First-principles data

HSE06 run on CoFe₅Hf₄Mn₂ [C2/m] (remark: doubtful: it includes the strain energy of another functional's geometry) finished: energy of mixing ΔE_mix (reference states: Hf₂MnCo₃ and Hf₂MnFe₃, both in space group R3̄m) = -12.29 meV per atom